DFT results

Calculations on CsNiRhBr6 (#149) with r²SCAN+U+rVV10 yield a volume of the conventional unit cell of 297.6 Å³ and a number of formula units Z of 1.

With DFT-r2SCAN, we obtain for Pr3Cu2Al3 (#63) a volume of the unit cell of 720.6 Å³ and a number of formula units Z of 4.

Calculations on indium monophosphide (#194) with PET-OMat-S (machine-learned potential) yield a unit cell volume of 86.58 Å³ and a number of atoms in the cell of 4.

With rev-vdW-DF2, we obtain for Sr3Bi2Se6 (#166) a unit-cell volume (hexagonal axes, Z = 3) of 983.8 Å³ and a volume per atom of 29.81 Å³.

Calculations on TeSe (P63/mmc) with DFT-r2SCAN yield a volume of the conventional unit cell of 106.3 Å³ and a number of atoms in the cell of 4.

Calculations on InGa4As5 (#8) with PET-OMat-S (machine-learned potential) yield a unit cell volume of 498.4 Å³, a number of formula units Z of 2 and a volume per atom of 24.92 Å³.

Calculations on Ca2HgBr6 (#12) with r²SCAN+rVV10 yield a volume of the conventional unit cell (18 atoms) of 561.4 Å³.

Calculations on hexagonal lanthanum tribromide with r²SCAN+rVV10 yield a conventional cell volume of 247.7 Å³ and a number of atoms in the cell of 8.

With DFT-PBEsol, we obtain for Ag3SnF7 (#8) a cell volume V (22 atoms) of 312.6 Å³.

With SevenNet-l3i5 (machine-learned potential), we obtain for HfCoGe2Si2 (#160) a unit-cell volume (hexagonal axes) of 298.5 Å³ and a number of formula units Z of 3.

With DFT-r2SCAN, we obtain for BaIr4Sb12 (#204) a unit cell volume of 841.8 Å³, a number of formula units Z of 2 and a volume per atom of 24.76 Å³.

With DFT-r2SCAN, we obtain for Sr3YFeN4 (#4) a conventional cell volume (72 atoms) of 1301 Å³ and a volume per atom of 18.07 Å³.

Calculations on NiAs-type RhBi (#194) with DFT-PBEsol yield a cell volume V of 82.56 Å³ and a number of formula units Z of 2.

With HISS, we obtain for Fe7Co (#166) a volume of the unit cell (hexagonal axes, 24 atoms) of 305.5 Å³ and a volume per atom of 12.73 Å³.

With DFT-PBE, we obtain for Mn3Co3NiSn (#25) a cell volume V of 102.3 Å³ and a number of formula units Z of 1.

Calculations on Pb2SnTi3O9 (#123) with DFT-r2SCAN yield a unit cell volume of 182.5 Å³, a number of formula units Z of 1 and a volume per atom of 12.17 Å³.

Calculations on ZnSn2O5 (#63) with DFT-r2SCAN yield a conventional cell volume (Z = 4) of 417.9 Å³ and a volume per atom of 13.06 Å³.

Calculations on Ga3C (#191) with DFT-r2SCAN yield a conventional cell volume of 127.8 Å³, a number of formula units Z of 2 and a volume per atom of 15.98 Å³.

With LDA+U, we obtain for Mg2Zn2SSe3 (#160) a unit-cell volume (hexagonal axes) of 536.5 Å³ and a number of formula units Z of 3.

With SOGGA, we obtain for ZrCo2P2 (#139) a volume of the conventional unit cell of 123.1 Å³ and a number of formula units Z of 2.

With DFT-r2SCAN, we obtain for CuGaAl (#216) a unit cell volume (Z = 4) of 187.0 Å³.

With optB88-vdW, we obtain for In3AlAs4 (R3m) a cell volume V (hexagonal axes, 24 atoms) of 679.9 Å³ and a volume per atom of 28.33 Å³.

With HSE12, we obtain for In3Ga3Sb2P4 (#8) a volume of the conventional unit cell of 609.4 Å³, a number of formula units Z of 2 and a volume per atom of 25.39 Å³.

With DFT-PBEsol, we obtain for α-silver aluminium oxide a cell volume (hexagonal axes, Z = 3) of 131.5 Å³.